Calculated properties

## Ag1 H4 Mo1 N1 S4 (I-4, no. 82)
r2SCAN+rVV10 results
volume of the conventional unit cell: 359.5 Å³
number of formula units Z: 2

## lutetium oxide chloride (C2/m, no. 12)
DFT (r2SCAN) results
unit cell volume (36 atoms): 711.4 Å³

## Sr2H2BrI (P4mm)
HSEsol results
unit cell volume: 139.0 Å³
number of formula units Z: 1
volume per atom: 23.17 Å³

## In7GaAl2P8Sb2 (Pm)
DFT (r2SCAN) results
volume of the conventional unit cell: 514.9 Å³
number of formula units Z: 1

## BaScPt2Al (I-4m2)
DFT (r2SCAN) results
volume of the unit cell (10 atoms): 225.4 Å³

## Hg1 Se2 Zn1 (P3m1, no. 156)
DFT-PBEsol results
conventional cell volume (4 atoms): 102.3 Å³

## As3 Ga4 P1 (P3m1, no. 156)
BEEF-vdW results
unit cell volume: 186.5 Å³
number of formula units Z: 1

## Fe1 Ni1 (C2/m, no. 12)
MACE-MPA-0 (machine-learned potential) results
cell volume V (Z = 4): 91.61 Å³

## Ga1 Mg1 Sc1 Se2 Te2 (C2, no. 5)
vdW-DF results
unit cell volume (Z = 2): 468.6 Å³
volume per atom: 33.47 Å³

## Ag1 Al1 In4 Se8 (P-42m, no. 111)
DFT (r2SCAN) results
unit cell volume (Z = 1): 398.8 Å³

## WS3 (Pmma)
DFT (r2SCAN) results
cell volume V (Z = 2): 239.1 Å³

## alpha′-Ag3In (Pm-3m)
DFT-PBEsol results
unit-cell volume (4 atoms): 70.67 Å³